Computed values

According to SevenNet-0 (machine-learned potential), AlGeTaO₆ (No. 102) has a Hill-averaged shear modulus GH of 113.8 GPa, a VRH-averaged elastic modulus E of 289.1 GPa, a stiffness matrix element C11 of 290.6 GPa, a stiffness matrix element C12 of 161.5 GPa, a stiffness matrix element C13 of 144.4 GPa and a stiffness matrix element C33 of 427.1 GPa. According to GGA-PBEsol, HfLu₂MgO₆ (No. 148) has a Hill-averaged shear modulus GH of 70.92 GPa, a VRH-averaged elastic modulus E of 176.8 GPa, a stiffness matrix element C11 of 329.7 GPa, a stiffness matrix element C12 of 122.1 GPa and a stiffness matrix element C13 of 41.65 GPa. According to HSE, Cu₂Sr₃BaAs₂O₂ (No. 6) has a Hill-averaged shear modulus GH of 35.32 GPa, a VRH-averaged elastic modulus E of 87.89 GPa, a ΔH_mix relative to Ba₂CuAsO (P21/m) and Sr₂CuAsO (P21/m) of 17.38 meV atom⁻¹, an isotropic Poisson ratio (VRH) of 0.244, a longitudinal wave speed cL in a polycrystal of 4.430 km s⁻¹ and a transverse acoustic velocity vT in polycrystalline form of 2.578 km s⁻¹. At the GGA-PBEsol level, Fe₂Cu₄SiGeS₈ (No. 6) shows a Hill-averaged shear modulus GH of 32.13 GPa, a VRH-averaged elastic modulus E of 85.91 GPa, a largest on-site spin moment of 3.006 μB, an isotropic Poisson ratio (VRH) of 0.337, a longitudinal wave speed cL in a polycrystal of 5.531 km s⁻¹ and a transverse acoustic velocity vT in polycrystalline form of 2.742 km s⁻¹. According to PET-OMat-S (machine-learned potential), Ni₄Co₅ (No. 139) has a Hill-averaged shear modulus GH of 97.03 GPa, a VRH-averaged elastic modulus E of 247.0 GPa, a stiffness matrix element C11 of 347.0 GPa, a stiffness matrix element C12 of 56.21 GPa, a stiffness matrix element C13 of 142.4 GPa and a stiffness matrix element C33 of 255.5 GPa. According to GGA-PBEsol, tetragonal lanthanum vanadate (No. 141) has a Hill-averaged shear modulus GH of 34.84 GPa, a VRH-averaged elastic modulus E of 95.04 GPa, a stiffness matrix element C11 of 199.1 GPa, a stiffness matrix element C12 of 38.58 GPa, a stiffness matrix element C13 of 78.01 GPa and a stiffness matrix element C33 of 297.0 GPa. At the PET-OMat-S (machine-learned potential) level, TaNbMo8 (Cmmm) shows a Hill-averaged shear modulus GH of 100.3 GPa, a VRH-averaged elastic modulus E of 263.8 GPa, an ω_max(Γ) of the simulation cell of 256.4 cm-1, a ΔH_mix relative to TaMo₄ (I4/mmm) and NbMo₄ (I4/mmm) of 0.618 meV atom⁻¹, an isotropic Poisson ratio (VRH) of 0.315 and a longitudinal wave speed cL in a polycrystal of 5.900 km s⁻¹. According to PET-OMat-S (machine-learned potential), InBSb₂ (No. 160) has a Hill-averaged shear modulus GH of 15.67 GPa, a VRH-averaged elastic modulus E of 42.19 GPa, a stiffness matrix element C11 of 57.88 GPa, a stiffness matrix element C12 of 25.19 GPa, a stiffness matrix element C13 of 50.99 GPa and a stiffness matrix element C33 of 99.38 GPa.